formula & space group & method & ideal switching field [MV/cm] \\
\hline
monoclinic Ba$_2$SmMoO$_6$ & C2/m & a symmetry test for polarity (on r²SCAN+U's structure) & 0 \\